First-principles data

Q: What does optB86b-vdW give for Sn2O3 (space group P21/c, No. 14)?
A: The conventional cell volume (20 atoms) is 306.0 Å³.

Q: What does MACE-MPA-0 (machine-learned potential) give for ordered Sr0.5Ca0.5TiO3 (space group I-42m, No. 121)?
A: The unit cell volume (20 atoms) is 237.6 Å³ and the volume per atom is 11.88 Å³.

Q: What does DFT-r2SCAN give for MgPdGa4 (space group Cmcm)?
A: The volume of the conventional unit cell (24 atoms) is 418.8 Å³.

Q: What does DFT-r2SCAN give for YRuRh2C (space group P4/mmm, No. 123)?
A: The unit cell volume is 71.20 Å³ and the number of formula units Z is 1.

Q: What does DFT-PBEsol give for MnFeAl (space group P4/nmm, No. 129)?
A: The unit cell volume is 68.36 Å³ and the number of formula units Z is 2.

Q: What does HSE12 give for GaB2P3 (space group P3m1, No. 156)?
A: The conventional cell volume (6 atoms) is 85.34 Å³.

Task: estimate the DFT (LDA) result for Ni3Cu3Sn2 (space group P-6m2, No. 187).
Answer: volume of the unit cell (Z = 1) 101.2 Å³

Q: What does r2SCAN+U give for VP2O7 (space group Fdd2)?
A: The cell volume V is 1027 Å³ and the number of formula units Z is 8.

Task: estimate the DFT-r2SCAN result for SrCaTiSnO6 (space group Pmmm, No. 47).
Answer: unit cell volume (Z = 1) 124.9 Å³

Task: estimate the DFT-PBEsol result for ordered InP0.8Sb0.2 (space group I-4, No. 82).
Answer: unit-cell volume (20 atoms) 539.6 Å³

Task: estimate the r2SCAN-L result for YGa2AlN4 (space group I-4).
Answer: unit cell volume 202.4 Å³, number of atoms in the cell 16 and volume per atom 12.65 Å³

Task: estimate the PBE+D3(BJ) result for CuSbSe2 (space group Pmn21).
Answer: cell volume (8 atoms) 168.9 Å³

Q: What does DFT (LDA) give for α-LaC2?
A: The volume of the conventional unit cell (Z = 2) is 97.35 Å³.

Task: estimate the DFT-r2SCAN result for Nb2MoO3 (space group P4/mmm, No. 123).
Answer: unit cell volume (6 atoms) 73.50 Å³ and volume per atom 12.25 Å³

Task: estimate the DFT-r2SCAN result for Ti2Ni2Sb (space group P4/mbm).
Answer: cell volume (10 atoms) 148.8 Å³ and volume per atom 14.88 Å³

Task: estimate the DFT-PBE result for AlTaO4 (space group P2/c, No. 13).
Answer: cell volume 124.2 Å³ and number of atoms in the cell 12

Q: What does DFT-PBEsol give for Pb3Cd2Se5 (space group C2/m, No. 12)?
A: The unit cell volume is 520.0 Å³ and the number of atoms in the cell is 20.

Task: estimate the DFT-PBEsol result for Fe3CoPt3Ni (space group P2/m, No. 10).
Answer: conventional cell volume (Z = 1) 101.7 Å³

Q: What does DFT-PBEsol give for Co3Ni (space group R-3m, No. 166)?
A: The unit cell volume (hexagonal axes, 12 atoms) is 124.4 Å³.

Q: What does DFT-r2SCAN give for NaTl-type LiIn?
A: The unit-cell volume (16 atoms) is 316.3 Å³.

Task: estimate the MS0 result for TiVCo2Bi2 (space group P-4m2) (remark: doubtful).
Answer: unit cell volume 108.3 Å³ and number of atoms in the cell 6

Q: What does DFT-r2SCAN give for Hf9C4N6 (space group P-1, No. 2)?
A: The conventional cell volume (19 atoms) is 237.3 Å³.

Q: What does DFT-PBEsol give for Mg4Hf4Cu3AgIn4 (space group P-43m, No. 215)?
A: The volume of the unit cell is 298.4 Å³ and the number of atoms in the cell is 16.

Q: What does DFT-r2SCAN give for PbTa4O11 (space group R32, No. 155)?
A: The conventional cell volume (hexagonal axes, Z = 6) is 1248 Å³.